Simulation summary

Ta3VW (No. 12) by r²SCAN => Vzz(V) 0.75 ×10²¹ V/m², ηQ(V) 0.12, absolute value of eQV_zz/h at the vanadium nucleus 0.946 MHz, highest NQR transition frequency for V 0.202 MHz, Vzz(W) -0.68 ×10²¹ V/m², ηQ(W) 0.52
a-B69H21N10 (1.824 g/cc) by r²SCAN+rVV10 (remark: a learned potential made the glass; the alloy has partly unmixed) => harmonic heat capacity at 100 K 0.196 J g⁻¹ K⁻¹, harmonic heat capacity at 150 K 0.419 J g⁻¹ K⁻¹, harmonic heat capacity at 200 K 0.678 J g⁻¹ K⁻¹, harmonic heat capacity at 250 K 0.937 J g⁻¹ K⁻¹, harmonic heat capacity at 300 K 1.17 J g⁻¹ K⁻¹, harmonic heat capacity at 400 K 1.55 J g⁻¹ K⁻¹
Li2PtH2 (No. 71), hole carriers by r²SCAN + SOC (remark: The undoped crystal's own electrons and holes change the coefficient by 10 μV/K or more up to 10²¹ per cm³ at 300 K, up to 10²¹ at 600 K and up to 10²¹ at 900 K, and the second set's often at heavier doping and lower temperature too. Those values hang on the overlap, and on giving electrons and holes the same relaxation time. r2SCAN can close a real gap. HSE06 gives these bands no gap) => maximum PF/τ at 300 K 1.1 ×10¹⁰ W/(m K² s), maximum PF/τ at 600 K 4.6 ×10¹⁰ W/(m K² s), maximum PF/τ at 900 K 6.2 ×10¹⁰ W/(m K² s)
cubic perovskite BaNbO3 (Pm-3m) by r²SCAN => mean Bader charge on barium atoms 1.56 e, mean Bader charge on niobium atoms 2.47 e, mean Bader charge on oxygen atoms -1.34 e